Calculations on monoclinic MoO(P₂O₇) [#14] with r²SCAN shifted to the HSE06 gap yield a RI at 589 nm (35° from the c axis) of 1.82, a refractive index n along [010] at λ = 589 nm of 1.93 and a real part of the refractive index at 589 nm with the electric field 15° off the a axis of 1.99. With r²SCAN shifted to the HSE06 gap, we obtain for Na3TcO4 [P2/c] a refractive index n for 589 nm light polarised normal to (001) of 1.82, a real part of the refractive index for E ∥ a at 589 nm of 1.93 and a refractive index n along [010] at λ = 589 nm of 2.41. With r²SCAN+rVV10 shifted to the HSE06 gap, we obtain for monoclinic Ba₃Ac₂UAs₆ [#12] a real part of the refractive index at 589 nm with the electric field 5° off the a axis of 3.54, a refractive index approximately perpendicular to (001) at a wavelength of 589 nm of 3.47 and a refractive index n along [010] at λ = 589 nm of 3.87. Calculations on triclinic C₂₈H₂₈Br₂Cd₂N₄O₁₀ [#2] with r²SCAN+rVV10 shifted to the HSE06 gap yield a real part of the refractive index at 589 nm with the electric field 44° off the a axis of 1.52, a principal refractive index at 589 nm (4° from b) of 1.83 and a RI at 589 nm (46° from the c axis) of 1.87.